| compound | symmetry | method | result |
|---|---|---|---|
| Cu6Fe2MgGe4 | #191 | DFT-r2SCAN | cell volume 180.3 Å³; number of atoms in the cell 13; volume per atom 13.87 Å³ |
| Cd2Re2O7 | Fd-3m | DFT (LDA) | cell volume 1041 Å³; number of atoms in the cell 88; volume per atom 11.83 Å³ |
| Zn3Cr3O8 | #166 | DFT-r2SCAN | cell volume (hexagonal axes, Z = 3) 436.5 Å³ |
| Hf2B | #160 | r²SCAN+SOC | cell volume (hexagonal axes, Z = 6) 292.1 Å³ |
| Al2CuPN4 | #121 | r²SCAN+rVV10 | cell volume 158.6 Å³; number of formula units Z 2 |
| BiSb3SeTe5 | #160 | MACE-MPA-0+D3(BJ) (machine-learned potential) | cell volume (hexagonal axes, 30 atoms) 936.1 Å³ |
| SrOBr2 | #160 | DFT-r2SCAN | cell volume (hexagonal axes, 12 atoms) 344.9 Å³ |
| NbPbSr2O6 | #123 | DFT-r2SCAN | cell volume (10 atoms) 147.4 Å³; volume per atom 14.74 Å³ |
| K4GeP4S12 | #15 | r²SCAN+D4 | cell volume (Z = 4) 2160 Å³ |
| Al2BaSe4 | #97 | HSEsol | cell volume (Z = 2) 392.0 Å³ |
| WGe2 (tungsten digermanide) | #139 | DFT-HSE06 | cell volume 89.63 Å³; number of formula units Z 2; volume per atom 14.94 Å³ |
| ordered Cd0.5Hg0.5Se0.5Te0.5 | #25 | DFT-r2SCAN | cell volume (4 atoms) 129.1 Å³; volume per atom 32.28 Å³ |
| Ba6P2NF3 | #12 | r²SCAN+rVV10 | cell volume (Z = 2) 665.8 Å³ |
| MoMnLiO4F | #15 | DFT-r2SCAN | cell volume (32 atoms) 434.2 Å³ |
| GaSr2SiN | #11 | DFT-PBEsol | cell volume (Z = 2) 225.0 Å³; volume per atom 22.50 Å³ |
| InGa3AlN5 | R3m | DFT-r2SCAN | cell volume (hexagonal axes, 30 atoms) 359.5 Å³ |
| TiNbMo2O6 | R3 | DFT-r2SCAN | cell volume (hexagonal axes) 333.2 Å³; number of atoms in the cell 30; volume per atom 11.11 Å³ |
| YAgCs2Br6 | #225 | DFT-PBEsol | cell volume (Z = 4) 1366 Å³ |
| Sb3Te | #166 | DFT-r2SCAN | cell volume (hexagonal axes, 24 atoms) 727.2 Å³; volume per atom 30.30 Å³ |
| CoCaAs2 | #129 | DFT-r2SCAN | cell volume (8 atoms) 152.1 Å³; volume per atom 19.01 Å³ |
| In4Cu3Co | #156 | DFT-PBE | cell volume (8 atoms) 151.0 Å³ |
| TiFeNiRh | Pmmm | DFT-r2SCAN | cell volume 51.36 Å³; number of formula units Z 1; volume per atom 12.84 Å³ |
| CaWO4 (calcium wolframate) | #13 | DFT-r2SCAN | cell volume (12 atoms) 152.6 Å³ |
| Tb(CN2)F | Cmcm | DFT-HSE06 | cell volume 238.8 Å³; number of formula units Z 4; volume per atom 11.94 Å³ |
| IrFe5 | #12 | DFT-r2SCAN | cell volume (Z = 2) 148.0 Å³ |
| Al2RhY6 | #189 | DFT-r2SCAN | cell volume 241.8 Å³; number of formula units Z 1 |
| Cd2CaCs2S4 | #12 | DFT-HSE06 | cell volume 531.7 Å³; number of atoms in the cell 18 |
| NbGeSb | #129 | DFT-r2SCAN | cell volume 114.7 Å³; number of formula units Z 2; volume per atom 19.12 Å³ |
| OsAsP | P2/m | SevenNet-l3i5 (machine-learned potential) | cell volume 96.76 Å³; number of atoms in the cell 6; volume per atom 16.13 Å³ |
| Pd3Pt6ScY2 | #12 | r²SCAN+SOC | cell volume (Z = 2) 400.2 Å³ |
| cubic antiperovskite TlTi3N | - | DFT-PBEsol | cell volume 71.90 Å³; number of atoms in the cell 5 |
| beta-cristobalite silicon(IV) oxide | #122 | optB88-vdW | cell volume (12 atoms) 162.0 Å³ |